{"formula": "Ir3Au2In8", "sg": "Cmmm", "xc": "r2SCAN", "width of hyperbolic range [eV]": 0.00, "mean interband ε2 from 800 to 2500 nm": 37}
{"formula": "CaGa₂B₂O₇", "sg": "R32", "xc": "SevenNet-l3i5 (machine-learned potential)", "energy of formation [eV per atom]": -2.35}
{"formula": "wolframite-type magnesium molybdate", "sg": "P2/c", "case": "Si_O defect (next to 1 Mg and 2 Mo), on 1 of 16 sublattice sites", "xc": "vdW-DF-cx", "net spin moment of the cell [μB]": 0.000, "largest spin moment on one atom [μB]": 0.526}
{"formula": "ScAuZnGa intermetallic", "sg": "F4̄3m", "xc": "r2SCAN", "plasma frequency [eV]": 5.94, "rms Fermi velocity [×10⁵ m/s]": 9.36, "resistivity times mean free path [×10⁻¹⁶ Ω m²]": 13.1}
{"formula": "nickel gallium nitride Ni₆Ga₂N", "sg": "P4/mmm", "xc": "r2SCAN", "width of hyperbolic range [eV]": 0.00, "mean interband ε2 from 800 to 2500 nm": 39}
{"formula": "Ti6Ga2BC", "sg": "C2/m", "xc": "r²SCAN+SOC", "remark": "doubtful: it includes the strain energy of another functional's geometry", "energy of mixing from Ti3GaC and Ti3GaB in the Cmcm structure [meV/atom]": 1.458}
{"formula": "MgBe2S3", "sg": "Cc", "case": "Be on Mg's site", "xc": "r²SCAN with HSE06 band edges", "zero phonon line (electron capture at charge +1) [eV]": 3.96, "relaxation energy (electron capture at charge +1) [eV]": 1.09, "mean phonon energy (electron capture at charge +1) [meV]": 38, "lower bound on the Huang Rhys factor (electron capture at charge +1)": 28.9, "classical barrier to nonradiative capture (electron capture at charge +1) [eV]": 1.91, "emission peak if radiative (electron capture at charge +1) [eV]": 2.88}
{"formula": "Al₂B₂O", "sg": "R3̄m", "xc": "PBEsol", "net moment [μB per atom]": 0.00}
{"formula": "titanium tin oxide Ti₃SnO₇", "sg": "P2₁/m", "xc": "DD-r²SCANH with spin-orbit coupling", "excess of the least direct gap over the band gap by DD-r2SCANH [eV]": 0.17}
{"formula": "CsPuMo2O8", "sg": "P-3m1", "xc": "r2SCAN", "energy of formation [eV per atom]": -2.52}
{"formula": "K2AgOBr", "sg": "P4/mmm", "xc": "MACE-MPA-0 (machine-learned potential)", "volume [Å³ per atom]": 26.6}
{"formula": "La₃AgAl₂ intermetallic", "sg": "P4/mmm", "xc": "r2SCAN", "bulk modulus [GPa]": 51}
{"formula": "Ag₃Sn₂Ge₃P₆", "sg": "I4̄3m", "case": "conduction electrons", "xc": "HSE06 + spin-orbit coupling", "Seebeck coefficient at 900 K (doping 1e+18 per cm³) [μV/K]": -99, "Seebeck coefficient at 900 K (doping 1e+19 per cm³) [μV/K]": -200, "Seebeck coefficient at 900 K (doping 1e+20 per cm³) [μV/K]": -234, "Seebeck coefficient at 900 K (doping 1e+21 per cm³) [μV/K]": -94}
{"formula": "C2/c BiVO4(010) on P4/nmm WO3(001)", "xc": "r²SCAN+rVV10", "work of separation [J/m²]": 0.701, "shortest distance across [Å]": 2.17}
{"formula": "MgZnAl intermetallic", "sg": "Cmcm", "xc": "r2SCAN", "volume [Å³ per atom]": 17.8}
{"formula": "CrAuAl₂ intermetallic", "sg": "Pmmn", "xc": "r2SCAN", "density [g/cm³]": 7.55, "energy above competing phases [meV/atom]": 17, "cohesive energy [eV/atom]": 3.87, "states at Fermi level [per eV per atom]": 0.27}